a monoclinic Ge1 Si5(010) slab in P2/c (H-passivated thin film, t = 10.9 Å) was studied in HSE06 (remark: doubtful: the cell's symmetry or starting geometry may have kept it from a lower structure), where its surface electron affinity χ equals 3.54 eV.
Within r2SCAN, a rhombohedral O6 Ru1 Sr4(11-20) slab in R-3c (top layer 2 Sr, then 2 O, from the bulk band edges) is found to have a surface electron affinity χ of 1.55 eV.
The (010) surface plane of orthorhombic thallium tetrathiophosphate (Tl3PS4) in Pnma (top layer Tl, then S, from the bulk band edges) was studied in HSE06, where its surface electron affinity χ equals 2.61 eV.
Within r2SCAN, an orthorhombic Hf2 N2 Se1(010) slab in Immm (d_slab = 12.3 Å) is found to have a surface electron affinity χ of 2.90 eV.
Within HISS+SOC, a rhombohedral Mg1 Pb3 S2 Se2(11-20) slab in R3m (d_slab = 8.2 Å) is found to have a surface electron affinity χ of 3.52 eV.
A sheet of CoS2O6F2 in P-3 (1 layer) was studied in HISS, where its surface electron affinity χ equals 2.57 eV.
a corundum-type Mg4Ta2O9(10-11) slab in P-3c1 (top layer O (out of 3 O), then Mg (out of Mg2Ta), O (out of 3 O), 2 O (out of 3 O), MgTa (out of Mg2Ta), 2 O (out of 3 O) and Mg2Ta, from the bulk band edges) was studied in HSE06, where its surface electron affinity χ equals 1.95 eV.
Within HSE06, a monoclinic Ba2 Ca1 S4 Sn1(111) slab in P2/m (top layer Ba2 Ca1 S4 Sn1, then Ba2 Ca1 S4 Sn1, from the bulk band edges) is found to have a surface electron affinity χ of 1.83 eV.